Simulation summary

At the r2SCANh level, CaCrBr₅Cl (P1) (remark: another spin order may be lower) shows a total spin moment of 2.0 μB/formula unit.

According to r2SCAN+rVV10, RaPo (Fm3̄m) has a total spin moment of 0.00 μB/formula unit.

According to PBE0, Cs₂SnS₃ (C2/m) has a total spin moment of 0.00 μB/formula unit.

According to r2SCAN+rVV10, filled skutterudite EuRu₄Sb₁₂ has a total spin moment of 6.41 μB/formula unit.

According to r2SCAN, CuMg₃O₄ (I4/mcm) has a total spin moment of 0.00 μB/formula unit.

According to r2SCAN+rVV10, dolomite-type MgCd(CO₃)₂ (R3̄) has a total spin moment of 0.00 μB/formula unit.

According to r2SCAN, Tm₃O₄F (C2/m) (remark: 4f moments left out) has a total spin moment of 0.00 μB/formula unit.

According to r2SCAN+rVV10, MnNiZn6 (I4/mmm) has a total spin moment of 0.00 μB/formula unit.

According to PBE, strontium sulfate (SrSO₄) (Cmcm) has a total spin moment of 0.00 μB/formula unit.

According to r2SCAN, Ba₅B₂₉O₄ (C2) has a total spin moment of 0.00 μB/formula unit.

At the r2SCAN+rVV10 level, LiH2PO4 (Pna21) shows a total spin moment of 0.00 μB/formula unit.

According to PBE, TlTaS3 (Pnma) has a total spin moment of 0.00 μB/formula unit.